Calculated properties

[DFT-r2SCAN] FeCo2Ir9 (P4/mmm): E_form = 0.0 eV/atom
[DFT-r2SCAN] MgAgIn2 (R-3m): E_form = -0.1 eV/atom